Computed values

[DFT-r2SCAN] lead nickel fluoride PbNiF4 (P21/c): maximum local magnetic moment = 1.69 μ_B, saturation magnetization = 0.00 T, E(lowest non-FM order) − E(FM) = -44 meV per magnetic atom
[HISS] Ba2MgAg7 (P-4m2): density of states N(E) averaged over approximately EF ± 0.4 eV = 0.346 states/eV per atom
[DFT-r2SCAN] scandium manganese silicide ScMnSi (P-62m): cell volume per atom = 16.5 Å³/atom
[r2SCAN+rVV10] Mo3WTe4S4 (P-6m2): interband absorption edge = 1.04 eV, solar energy absorption of an opaque layer = 59 %, visible light transmittance of a 10 nm film = 30 %, spectral width of the indefinite-permittivity range = 0.00 eV, average interband ε₂ between 800 and 2500 nm = 2.4
[r2SCAN+U] CuZnO2 (P42/mmc): cell volume per atom = 11.3 Å³/atom
[DFT-r2SCAN] triclinic dicalcium phosphate (P1) (remark: signs depend on the cell's orientation): e11 = 0.09 C/m2, e12 = -0.02 C/m2, e13 = -0.08 C/m2, e14 = 0.02 C/m2, e15 = 0.02 C/m2, e16 = -0.03 C/m2
[PET-OMat-S (machine-learned potential)] titanium tantalum carbide TiTaC (P3m1) (remark: doubtful: the cell is unstable against strain in DFT): B0 = 182 GPa
[r2SCAN+rVV10 and r2SCAN] MgCaBaAsP (Cmc21): maximum thickness-shear electromechanical coupling coefficient k² = 11.3 %, maximum effective transverse piezoelectric coefficient e31,f = 1.07 C/m2, energy harvesting figure of merit in the optimum orientation = 7.0 GPa
[r2SCAN+rVV10] cesium magnesium bromide (CsMgBr3) (P63/mmc), (21-30) slab, half a layer of Br termination above Br (out of CsBr), Cs (out of CsBr), half a layer of Br and 2 Mg: calculated energy gap at the surface = 4.59 eV
[DFT-r2SCAN] intermetallic Ca2Pd (I4/mcm): volume-normalized absorption cross section of a small nanosphere in water (400–700 nm) = 49 μm²/μm³, volume-normalized absorption cross section of a small nanosphere in water (700–1350 nm) = 4.6 μm²/μm³
[r2SCAN+rVV10] yttrium copper tin telluride YCuSnTe3 (P21/m): energy above the convex hull = 63 meV/atom, cohesive energy = 3.99 eV per atom, mass density = 6.20 g/cc, formation energy per atom including spin-orbit coupling = -0.741 eV per atom
[DFT-r2SCAN] copper platinum cobalt oxide CuPt3Co4O8 (R-3m): cell volume per atom = 10.1 Å³/atom